Computed values

La3Rh2Si4 in C2/m by r²SCAN → field gradient Vzz (Rh) 9.91 ×10²¹ V/m², field gradient's asymmetry (Rh) 0.91
FrRu(SO₄)₂ in #12 by r²SCAN → field gradient Vzz (Fr) -18.6 ×10²¹ V/m², field gradient's asymmetry (Fr) 0.62, field gradient Vzz (Ru) -16.7 ×10²¹ V/m², field gradient's asymmetry (Ru) 0.62, quadrupole coupling size (Ru) 186 MHz, highest NQR line (Ru) 52.5 MHz
RbZnPuF₆ in #74 by r²SCAN+U → field gradient Vzz (Rb) -3.91 ×10²¹ V/m², field gradient's asymmetry (Rb) 0.49, quadrupole coupling size (Rb) 12.6 MHz, highest NQR line (Rb) 6.55 MHz, field gradient Vzz (Zn) 6.44 ×10²¹ V/m², field gradient's asymmetry (Zn) 0.01
CsAuBr₄ in #15 by r²SCAN+rVV10 → field gradient Vzz (Cs) 3.02 ×10²¹ V/m², field gradient's asymmetry (Cs) 0.37, quadrupole coupling size (Cs) 0.251 MHz, highest NQR line (Cs) 0.053 MHz
Ag₆Zn₂In in #15 by r²SCAN → field gradient Vzz (Zn) 1.13 ×10²¹ V/m², field gradient's asymmetry (Zn) 0.26, quadrupole coupling size (Zn) 3.33 MHz, highest NQR line (Zn) 0.987 MHz, field gradient Vzz (In) 2.66 ×10²¹ V/m², field gradient's asymmetry (In) 0.59
CsPO₂N₂H₄ in #96 by r²SCAN → field gradient Vzz (O) 7.56 ×10²¹ V/m², field gradient's asymmetry (O) 0.19, quadrupole coupling size (O) 4.68 MHz, highest NQR line (O) 1.39 MHz, field gradient Vzz (N) -7.49 ×10²¹ V/m², field gradient's asymmetry (N) 0.12
BaAg₂Hg₂O₄ in #125 by r²SCAN → field gradient Vzz (Ag) -23.0 ×10²¹ V/m², field gradient's asymmetry (Ag) 0.22, field gradient Vzz (Ba) 3.67 ×10²¹ V/m², field gradient's asymmetry (Ba) 0.00, quadrupole coupling size (Ba) 21.0 MHz, highest NQR line (Ba) 10.5 MHz
BaSrAuGeSi2 in Fmmm by r²SCAN → field gradient Vzz (Si) 1.70 ×10²¹ V/m²
YMg2As2 in P-3m1 by r²SCAN → field gradient Vzz (Y) -0.21 ×10²¹ V/m², field gradient's asymmetry (Y) 0.00, field gradient Vzz (Mg) 0.03 ×10²¹ V/m², field gradient Vzz (As) 0.12 ×10²¹ V/m², field gradient's asymmetry (As) 0.00, quadrupole coupling size (As) 0.932 MHz
KLaO2 in R-3m by r²SCAN → field gradient Vzz (K) -2.07 ×10²¹ V/m², field gradient's asymmetry (K) 0.00, quadrupole coupling size (K) 3.01 MHz, highest NQR line (K) 1.51 MHz, field gradient Vzz (La) 18.4 ×10²¹ V/m², field gradient's asymmetry (La) 0.00
Ca₂Zn₄GeSi₃ in #115 by r²SCAN → field gradient Vzz (Ca) 1.10 ×10²¹ V/m², field gradient's asymmetry (Ca) 0.12, quadrupole coupling size (Ca) 1.08 MHz, highest NQR line (Ca) 0.232 MHz, field gradient Vzz (Ge) -12.2 ×10²¹ V/m², field gradient's asymmetry (Ge) 0.00
pyrochlore LHO by r²SCAN → field gradient Vzz (La) -16.1 ×10²¹ V/m², field gradient's asymmetry (La) 0.00, quadrupole coupling size (La) 80.4 MHz, highest NQR line (La) 17.2 MHz, field gradient Vzz (Hf) 25.1 ×10²¹ V/m², field gradient's asymmetry (Hf) 0.00
K₄InO₃ in #2 by r²SCAN → field gradient Vzz (In) 1.32 ×10²¹ V/m², field gradient's asymmetry (In) 0.95, quadrupole coupling size (In) 24.6 MHz, highest NQR line (In) 3.78 MHz
VCoRuIr in #47 by r²SCAN → field gradient Vzz (V) -1.09 ×10²¹ V/m², field gradient's asymmetry (V) 0.13, quadrupole coupling size (V) 1.37 MHz, highest NQR line (V) 0.294 MHz, field gradient's asymmetry (Co) 0.97
Ca₃Ni₂Al₇ in #166 by r²SCAN → field gradient Vzz (Ni) 0.73 ×10²¹ V/m², field gradient's asymmetry (Ni) 0.00, quadrupole coupling size (Ni) 2.87 MHz, highest NQR line (Ni) 1.43 MHz
C₂H₄N₈O₂Zn in #15 by r²SCAN+rVV10 → field gradient Vzz (O) -14.4 ×10²¹ V/m², field gradient's asymmetry (O) 0.63, quadrupole coupling size (O) 8.90 MHz, highest NQR line (O) 2.50 MHz
BaSrTa₂O₇ in #71 by r²SCAN → field gradient Vzz (Ba) -16.5 ×10²¹ V/m², field gradient's asymmetry (Ba) 0.57, quadrupole coupling size (Ba) 94.3 MHz, highest NQR line (Ba) 49.7 MHz, field gradient Vzz (Ta) -14.6 ×10²¹ V/m², field gradient's asymmetry (Ta) 0.49
Pt₉In₂Sb in #123 by r²SCAN → field gradient Vzz (In) 0.07 ×10²¹ V/m², field gradient's asymmetry (In) 0.00, quadrupole coupling size (In) 1.21 MHz, highest NQR line (In) 0.202 MHz, field gradient Vzz (Sb) 0.57 ×10²¹ V/m², field gradient's asymmetry (Sb) 0.00
Hf₂ZrIrCu₂Al₃ in #38 by r²SCAN → field gradient Vzz (Hf) -12.4 ×10²¹ V/m², quadrupole coupling size (Hf) 1010 MHz, highest NQR line (Hf) 215 MHz, field gradient Vzz (Zr) -5.22 ×10²¹ V/m², field gradient's asymmetry (Zr) 0.02
NaFeN in P21/c by r²SCAN → field gradient Vzz (Na) -1.08 ×10²¹ V/m², field gradient's asymmetry (Na) 0.56, quadrupole coupling size (Na) 2.73 MHz, highest NQR line (Na) 1.43 MHz, field gradient Vzz (Fe) 8.10 ×10²¹ V/m², field gradient's asymmetry (Fe) 0.90
CH8N10 in P-1 by r²SCAN+rVV10 → field gradient Vzz (C) 2.58 ×10²¹ V/m², field gradient's asymmetry (C) 0.07
Ra(OH)₂·3H₂O in #62 by r²SCAN+rVV10 → field gradient Vzz (Ra) -7.85 ×10²¹ V/m², field gradient's asymmetry (Ra) 0.54
Ag2(NH3)4SO4 in P-421c by r²SCAN+rVV10 → field gradient Vzz (N) -3.65 ×10²¹ V/m², field gradient's asymmetry (N) 0.06, quadrupole coupling size (N) 1.80 MHz, highest NQR line (N) 1.38 MHz, field gradient Vzz (S) -0.083 ×10²¹ V/m², field gradient's asymmetry (S) 0.00
germanium(II) telluride in #166 by r²SCAN+rVV10 → field gradient Vzz (Ge) -4.02 ×10²¹ V/m², field gradient's asymmetry (Ge) 0.00, quadrupole coupling size (Ge) 19.0 MHz, highest NQR line (Ge) 3.17 MHz, field gradient Vzz (Te) -11.9 ×10²¹ V/m², field gradient's asymmetry (Te) 0.00
SrAg2Au4 in I4/mmm by r²SCAN → field gradient Vzz (Sr) 0.65 ×10²¹ V/m², field gradient's asymmetry (Sr) 0.00, quadrupole coupling size (Sr) 4.80 MHz, highest NQR line (Sr) 0.800 MHz, field gradient's asymmetry (Ag) 0.00
Au₃InSb₂ in #139 by r²SCAN → field gradient Vzz (In) 9.29 ×10²¹ V/m², field gradient's asymmetry (In) 0.00, quadrupole coupling size (In) 173 MHz, highest NQR line (In) 28.9 MHz, field gradient Vzz (Sb) -10.3 ×10²¹ V/m², field gradient's asymmetry (Sb) 0.00
MgPdAu₂ in #119 by r²SCAN → field gradient Vzz (Mg) -0.39 ×10²¹ V/m², field gradient's asymmetry (Mg) 0.00, quadrupole coupling size (Mg) 1.88 MHz, highest NQR line (Mg) 0.565 MHz, field gradient Vzz (Pd) 4.38 ×10²¹ V/m², field gradient's asymmetry (Pd) 0.00
Tl₃Zn₂MnF₉ in #164 by r²SCAN+U → field gradient Vzz (Zn) 0.095 ×10²¹ V/m², field gradient's asymmetry (Zn) 0.05, quadrupole coupling size (Zn) 0.281 MHz, highest NQR line (Zn) 0.084 MHz, field gradient Vzz (Mn) -0.23 ×10²¹ V/m², field gradient's asymmetry (Mn) 0.03
CuAu₅ in #12 by r²SCAN → field gradient Vzz (Cu) 0.81 ×10²¹ V/m², field gradient's asymmetry (Cu) 0.88, quadrupole coupling size (Cu) 4.29 MHz, highest NQR line (Cu) 2.40 MHz
SrMg₂RhZn in #123 by r²SCAN → field gradient Vzz (Sr) -0.42 ×10²¹ V/m², field gradient's asymmetry (Sr) 0.00, quadrupole coupling size (Sr) 3.09 MHz, highest NQR line (Sr) 0.514 MHz, field gradient Vzz (Mg) -3.37 ×10²¹ V/m², field gradient's asymmetry (Mg) 0.14
ZnVP₂O₇ in #14 by r²SCAN+U → field gradient Vzz (Zn) 6.89 ×10²¹ V/m², field gradient's asymmetry (Zn) 0.07, quadrupole coupling size (Zn) 20.3 MHz, highest NQR line (Zn) 6.09 MHz, field gradient Vzz (V) -1.64 ×10²¹ V/m², field gradient's asymmetry (V) 0.64
Rb₄PdO₄ in #12 by r²SCAN → field gradient Vzz (O) -10.1 ×10²¹ V/m², field gradient's asymmetry (O) 0.13, quadrupole coupling size (O) 6.27 MHz, highest NQR line (O) 1.88 MHz